Computed values

We ran PBEsol on Pb2MoO4 in I4/mmm and found that its volume of the unit cell is 198.1 Å³ and its number of atoms in the cell is 14.
When ordered AuBr0.25Cl0.75 in Pmm2 is calculated with r2SCAN+D4, the volume of the unit cell is 207.8 Å³ and the number of atoms in the cell is 8.
We ran r2SCAN+rVV10 on Mn4Sb2S7 in P-1 and found that its volume of the unit cell is 511.9 Å³ and its number of atoms in the cell is 26.
We ran PBEsol on ordered TaSi1.5Ge2.5 in R3m and found that its volume of the unit cell (hexagonal axes) is 667.1 Å³, its number of atoms in the cell is 30 and its volume per atom is 22.24 Å³.
When NbP in I4_1md is calculated with PBEsol, the volume of the unit cell is 124.5 Å³ and the number of formula units Z is 4.
When Sc2HfTl in P4/mmm is calculated with PET-OMat-S (machine-learned potential), the volume of the unit cell is 93.24 Å³ and the number of formula units Z is 1.
When NiHfTe4 in P-3m1 is calculated with r2SCAN+rVV10, the volume of the unit cell (Z = 13) is 2066 Å³ and the volume per atom is 26.49 Å³.
We ran MACE-MPA-0+D3(BJ) (machine-learned potential) on zincblende CdSe in F-43m and found that its volume of the unit cell is 231.5 Å³ and its number of atoms in the cell is 8.
We ran PBEsol on VGaF3 in Pm-3m and found that its volume of the unit cell (Z = 1) is 67.43 Å³.
We ran r²SCAN on Hf5TaC4 in C2/m and found that its volume of the unit cell (Z = 2) is 288.6 Å³.
When CoCu2Al in R-3m is calculated with PET-OMat-S (machine-learned potential), the volume of the unit cell (hexagonal axes) is 148.7 Å³, the number of atoms in the cell is 12 and the volume per atom is 12.39 Å³.
We ran r²SCAN on Ti4WSi5As5 in P4/n and found that its volume of the unit cell (Z = 2) is 465.6 Å³.
When Li5CoOF5 in Cmmm is calculated with PBE+U, the volume of the unit cell (Z = 4) is 421.4 Å³ and the volume per atom is 8.780 Å³.
We ran AM05 on diamond cubic Si in Fd-3m and found that its volume of the unit cell (8 atoms) is 163.0 Å³ and its volume per atom is 20.37 Å³.
When SrYPd2 in P4/mmm is calculated with r2SCAN+rVV10, the volume of the unit cell (4 atoms) is 92.44 Å³.
We ran rSCAN on ZrTa2Al4 in I4/mmm and found that its volume of the unit cell is 243.5 Å³, its number of formula units Z is 2 and its volume per atom is 17.39 Å³.
We ran r²SCAN on Fe8As in R-3 and found that its volume of the unit cell (hexagonal axes, 27 atoms) is 323.5 Å³.
When Ti5Mn4Cu in P4/mmm is calculated with PBEsol, the volume of the unit cell (10 atoms) is 129.5 Å³.
When MnZnSn2O6 in R3 is calculated with HSE06, the volume of the unit cell (hexagonal axes, 30 atoms) is 352.0 Å³.
When Ag2BiTeI3 in Pm is calculated with r2SCAN+D4, the volume of the unit cell is 248.2 Å³ and the number of atoms in the cell is 7.
We ran PBE+D3(BJ) on ordered NaAlS0.5Se1.5 in P3m1 and found that its volume of the unit cell is 194.7 Å³, its number of atoms in the cell is 8 and its volume per atom is 24.33 Å³.
We ran r²SCAN on Ni3Pd2Sb6 in P-3m1 and found that its volume of the unit cell is 214.1 Å³ and its number of atoms in the cell is 11.
When Al2Ga2PSb3 in Amm2 is calculated with LDA, the volume of the unit cell is 413.7 Å³ and the number of formula units Z is 2.
When A15 Cr3Si is calculated with rev-vdW-DF2, the volume of the unit cell is 90.64 Å³ and the number of atoms in the cell is 8.
When Rb3KNa2Li2Te4 in Fmm2 is calculated with r²SCAN, the volume of the unit cell is 1663 Å³ and the number of formula units Z is 4.
We ran vdW-DF-cx on matlockite-type SrClF in P4/nmm and found that its volume of the unit cell (Z = 2) is 116.6 Å³ and its volume per atom is 19.43 Å³.
We ran PBEsol on CsRbNiBr5 in Imm2 and found that its volume of the unit cell (16 atoms) is 546.9 Å³.
We ran r²SCAN on Sr5Cr3F19 in P1 and found that its volume of the unit cell is 738.7 Å³ and its number of atoms in the cell is 54.
When Be3ZnSe4 in P-43m is calculated with PBEsol, the volume of the unit cell (8 atoms) is 145.5 Å³ and the volume per atom is 18.18 Å³.
When HfV2H4 in I4_1/a is calculated with PET-OMat-S (machine-learned potential), the volume of the unit cell (28 atoms) is 229.4 Å³.
We ran r²SCAN on Ba7Cd2Zn4Hf4O21 in I-4m2 and found that its volume of the unit cell (Z = 2) is 1178 Å³.
We ran vdW-DF3-opt2 on BaTa4O6 in P4/mmm and found that its volume of the unit cell (Z = 1) is 143.5 Å³ and its volume per atom is 13.05 Å³.